Computed values

formula  symmetry  case  method  remark  result  experiment
Ba2Ta6O15(SeO3)2  C2/m  -  r2SCAN  -  highest phonon frequency 1014 cm-1; highest longitudinal phonon frequency at gamma 1013 cm-1; mean phonon frequency 353 cm-1; Debye temperature of the mean phonon frequency 677 K; widest phonon gap 14 cm-1; zero point energy 65.7 meV/atom  -
RaAl2O4  P6322  -  Boltzmann equation in r2SCAN  -  share of the lattice thermal conductivity that is tunnelling between modes at 300 K by the Boltzmann equation in r2SCAN 23.98 %; ratio of the lattice thermal conductivity in r2SCAN at 300 K in the best direction to that in the worst 2.14; lattice thermal conductivity in r2SCAN at 300 K in the worst direction 1.78 W/(m K); mean width of the phonons, as a share of their frequency, in r2SCAN at 300 K 5.6 %; mean lattice thermal conductivity at 300 K by the Boltzmann equation in r2SCAN 2.45 W/(m K)  -
Rb4Au2BiSb  Amm2  -  r2SCAN+rVV10  -  energy above hull 0.0 meV/atom; cohesive energy 2.57 eV/atom; density 5.93 g/cm³; formation energy with spin-orbit coupling -0.514 eV/atom  -
hexagonal ZrO  P-62m  -  r2SCAN  -  shear modulus 127 GPa; Young's modulus 317 GPa  -
Tl2MnGeTe4  I-42m  -  r2SCAN+rVV10  -  bulk modulus 28 GPa  -
BaBi2O4  C2/m  Bi interstitial  r2SCAN+rVV10 with HSE06 band edges  further charges may be stable  zero phonon line (electron capture at charge +2) 1.94 eV; relaxation energy (electron capture at charge +2) 0.68 eV; mean phonon energy (electron capture at charge +2) 46 meV; lower bound on the Huang Rhys factor (electron capture at charge +2) 14.9; classical barrier to nonradiative capture (electron capture at charge +2) 0.59 eV; emission peak if radiative (electron capture at charge +2) 1.26 eV  -
Sc2IrIn  Fm-3m  -  r2SCAN  -  density 8.64 g/cm³; energy above competing phases 115 meV/atom; cohesive energy 5.12 eV/atom; states at Fermi level 0.48 per eV per atom  -
KCu2NbSe4  Ama2  substitutional W impurity at the Nb site, growth conditions giving the lowest defect formation energy  r2SCAN+rVV10 with HSE06 band edges  -  formation energy with Fermi level in mid gap 0.60 eV  -
Li2MgHfNb2W3O18  P1  -  r2SCAN  -  static permittivity 29.2  -
CaFeAl4  Pmma  -  r2SCAN  -  nearest neighbours (Fe–Al) 2.35 Å; nearest neighbours (Ca–Fe) 3.00 Å  -
Sr2Cu2SeSF2  P4mm  -  r2SCAN  -  powder d 0.31 pm/V; largest d with pump and harmonic polarised alike 0.71 pm/V; Miller ratio 0.004 pm/V  -
ScHf2NiIr2Al3  Amm2  -  r2SCAN  -  resistivity times mean free path along worst axis 36.7 ×10⁻¹⁶ Ω m²  -
La2FeCoSi2  P-4m2  -  r2SCAN  -  mean field temperature 634 K; Curie Weiss temperature -1030 K; magnon bandwidth 605 meV  -
Ti3Mo  R-3m  -  r2SCAN  -  bulk modulus 138 GPa  -
Ni4ZnSb  C2/m  -  r2SCAN  -  states at Fermi level with spin-orbit coupling 0.62 per eV per atom  -
YCu2GaGe  P4/nmm  -  r2SCAN  -  nearest neighbours (Cu–Ge) 2.34 Å; nearest neighbours (Cu–Ga) 2.45 Å; nearest neighbours (Y–Ge) 3.07 Å  -
Li4Be2P2S  P-3m1  -  HSE06+D3  -  theoretical least direct gap 3.50 eV; density 2.00 g/cm³; energy above competing phases 50 meV/atom  -
Cd2SeS  I-42d  temperature: 300  Boltzmann equation in r2SCAN+rVV10  -  mean lattice thermal conductivity at 300 K by the Boltzmann equation in r2SCAN 5.91 W/(m K); lattice thermal conductivity in its worst direction at 300 K by the Boltzmann equation in r2SCAN 5.90 W/(m K); ratio of the best direction's lattice thermal conductivity to the worst's at 300 K by the Boltzmann equation in r2SCAN 1.01; mean width of the phonons, as a share of their frequency, at 300 K by the Boltzmann equation in r2SCAN 2.05 %; share of the lattice thermal conductivity that is tunnelling between modes at 300 K by the Boltzmann equation in r2SCAN 2.15 %  -
In27Bi25O  P1  (001) face  PET-MAD, on structures that it relaxed and DFT didn't  on the InBi11 side of (001), O next to In, H to O  energy of H2O's fragments side by side by a learned potential, which relaxed the structures -0.57 eV  -
KBa4Np3O12  Im-3m  -  r2SCAN  -  theoretical band gap 0.93 eV  -
Ca3Cd4In2  C2/m  -  mBEEF  doubtful: it includes the strain energy of another functional's geometry  energy of formation -0.47 eV per atom  -
Ca2TaMoO6  P21/c  (11-2) face  r2SCAN+U  -  surface energy 1.53 J/m²  -
Na4LiMnOF5  R3m  -  r2SCAN+U  -  bulk modulus 56 GPa  -
F-43m BeTe(110) grown on I-42d AgAlS2(101)  -  -  r2SCAN+rVV10 with HSE06 band edges  -  valence offset (film less substrate) 0.858 eV; conduction offset (film less substrate) 0.0494 eV  -
MgAg2Ga2  R-3m  -  r2SCAN  -  volume 17.7 Å³ per atom  -
Pd4Ni  C2/m  -  PBEsol+DMFT  -  largest lasting moment of a d shell in the paramagnet 0.730 μB; largest instantaneous moment of a d shell 1.074 μB  -
Fe6O7F5  C2  -  r2SCAN+U  -  nearest neighbours (Fe–O) 1.85 Å; nearest neighbours (Fe–F) 2.00 Å  -
α-VIr  -  (021) face  r2SCAN  -  work function 4.87 eV  -
ThSi2-type BaGe2  I41/amd  -  r2SCAN  -  shear modulus 22.2 GPa; Young's modulus 57.0 GPa; Poisson ratio 0.28; density 5.55 g/cm³; hydrostatic bulk modulus 43.4 GPa; universal anisotropy index 0.71  density = 5.6 g/cm³ (alpha-ThSi2 type, high-pressure phase, measured density)
Ba3Ti2S7  I4/mmm  pressure: 2 GPa  PET-OMAD-S (machine-learned potential)  -  lowest optical phonon at the zone centre (negative if imaginary) 20.85 cm⁻¹  -
Y2Co2Te  P63/mmc  -  r2SCAN  -  log moment slope with log volume 0.82; hydrostatic bulk modulus 81.8 GPa  -
Zn6FeGaO9  P63/mmc  -  r2SCAN+U  -  density 5.67 g/cm³; energy above competing phases 50 meV/atom  -